Compound & Symmetry & Theory & net spin moment [μ_B/atom] \\
\hline
pseudo-hollandite Cr$_5$TlSe$_8$ & - & MS2 & 0.21 \\
FeRbO$_6$Cl & No. 149 & DFT-HSE06 & 0.22 \\
PdNiY$_2$O$_6$ & No. 14 & r2SCAN+U & 0.00 \\
monoclinic NpCuCl5 & C2/c & r2SCAN+rVV10 & 0.43 \\